Simulation summary

Calculations on Ni6SiTe2 (I4mm) with r2SCAN yield a plasma frequency of 3.72 eV, a rms Fermi velocity of 3.73 ×10⁵ m/s, a resistivity times mean free path of 14.4 ×10⁻¹⁶ Ω m², a lowest plasma frequency of 2.22 eV, a highest plasma frequency of 4.27 eV and a resistivity times mean free path along best axis of 10.9 ×10⁻¹⁶ Ω m².

Calculations on Ru2TiGe (Fm-3m) with r2SCAN + SOC yield a r2SCAN gap with the coupling of 0.06 eV.

Calculations on MgZn2Hg3S5Se (Cm) with r2SCAN yield a formation energy of -0.7 eV per atom.

With r2SCAN + SOC, we obtain for C14H30N8O4Pt (P-1) a r2SCAN gap with the coupling of 2.58 eV.

With r2SCAN, we obtain for Sr3Ga2Al3 (P63/mmc) a resistivity times mean free path along worst axis of 33.8 ×10⁻¹⁶ Ω m².

With r2SCAN with HSE06 band edges, we obtain for interstitial H in BaTi4O9 (Pmmn) (in the growth that favours it most) a formation energy with Fermi level at valence band top (charge +1) of -2.30 eV, a formation energy with Fermi level at valence band top (charge 0) of 1.56 eV and a formation energy with Fermi level at valence band top (charge -1) of 5.56 eV.

With r2SCAN, we obtain for 119Sn Mössbauer spectroscopy of Ag3Au2Sn (Fddd) an isomer shift against CaSnO3 or SnO2 (Sn) of 2.11 mm/s and a quadrupole splitting (Sn) of 0.14 mm/s.

Calculations on LaRuZn2 (C2/c) with r2SCAN yield a width of hyperbolic range of 0.00 eV and a mean interband ε2 from 800 to 2500 nm of 30.